DFT results

Crystal	Symmetry	System	Functional	Cutoff frequency for 50% of the phonon heat transport in 100 nm grains [cm^-1]	Cutoff frequency for 90% of the phonon heat transport in 100 nm grains [cm^-1]
cubic Ca₈N₄Se	F4̄3m, No. 216	evaluated at temperature T = 300 K	DFT-r2SCAN	47	173